* orthorhombic ZnInAlO4 in Cmcm: DFT (r2SCAN) (remark: without LO-TO splitting) top optical phonon 790 cm⁻¹